| compound | space group | theory | remark | result |
|---|---|---|---|---|
| kyanite-type Al2GeO5 | P-1 | r²SCAN with HSE06 band edges | - | p type limit above valence band 1.90 eV |
| Ge8Se7S | P-1 | r²SCAN+rVV10 with HSE06 band edges | - | p type limit above valence band -0.29 eV; n type limit below conduction band 0.53 eV |
| BaO6Sb2 | P-31m | r²SCAN with HSE06 band edges | only lower bounds | p type limit above valence band 1.17 eV; n type limit below conduction band -0.79 eV |
| ordered Mg0.25Cd0.75Te | Amm2 | r²SCAN+rVV10 with HSE06 band edges | - | p type limit above valence band -0.01 eV; n type limit below conduction band -0.15 eV |
| AgTeTl | Pnma | r²SCAN+rVV10 with HSE06 band edges | only lower bounds | p type limit above valence band -0.36 eV; n type limit below conduction band 0.48 eV |
| Al2C3N6 | R-3c | r²SCAN with HSE06 band edges | - | p type limit above valence band 1.07 eV; n type limit below conduction band 0.42 eV |
| AlPd2SbTi2 | I-42d | r²SCAN with HSE06 band edges | - | p type limit above valence band 0.77 eV; n type limit below conduction band -0.30 eV |
| As2BaGa2 | P21/c | r²SCAN+rVV10 with HSE06 band edges | - | p type limit above valence band -0.47 eV; n type limit below conduction band 0.20 eV |